First-principles data

## paralaurionite (Pb(OH)Cl), oxygen-site nitrogen, Δμ at the growth limit of lowest defect ΔH_f
r2SCAN+rVV10 with HSE06 band edges results
formation energy with Fermi level in mid gap: 2.73 eV

## lisiguangite (BiCuPtS3), vacant platinum site, Δμ at the growth limit of lowest defect ΔH_f
r2SCAN with HSE06 band edges results
formation energy with Fermi level in mid gap: 1.32 eV

## BaAgSF (P4/nmm), fluorine-site oxygen, Δμ at the growth limit of lowest defect ΔH_f
r2SCAN with HSE06 band edges results
remark: further charges may be stable
formation energy with Fermi level in mid gap: 1.04 eV

## SiAsTe3 (R-3), O on Te's site, in the growth that favours it most
r2SCAN+rVV10 with HSE06 band edges results
remark: further charges may be stable
formation energy with Fermi level in mid gap: 2.61 eV